Calculated properties

PBEsol gives A15 Mo3Ge a density of 10.12 g/cm³, a mean distance to the nearest neighbour of 2.527 Å, a lattice constant a of 4.910 Å and a mean distance from the Ge site to its 12 nearest neighbours of 2.745 Å. Experiment gives it a density of 9.7 g/cm³ (cubic) and a = 4.933 Å (A15). r2SCAN gives MgAs2O6 [P-31m] a density of 5.00 g/cm³, an energy above competing phases of -49 meV/atom and a cohesive energy of 4.49 eV/atom.